First-principles data

compound & symmetry & method & result \\
\hline
tetragonal Sr$_{8}$Bi$_{5}$I & I-4, #82 & r2SCAN+rVV10 & unit-cell volume (28 atoms) 1040 Å³; volume per atom 37.13 Å³ \\
rhombohedral Mn$_{2}$PdN & R-3m, #166 & r2SCAN & unit-cell volume (hexagonal axes) 146.5 Å³; number of formula units Z 3 \\